Li2O [Pnma] by PET-OMAD-S (machine-learned potential) -> unit-cell volume 91.16 Å³, number of formula units Z 4
Al [R-3m] by HSE -> conventional cell volume (hexagonal axes) 842.0 Å³, number of atoms in the cell 36
Sr2RuCuZn6 [C2/m] by r²SCAN -> volume of the unit cell (Z = 2) 410.6 Å³, volume per atom 20.53 Å³
Ag3Au8 [C2/m] by r²SCAN -> volume of the conventional unit cell 383.9 Å³, number of atoms in the cell 22, volume per atom 17.45 Å³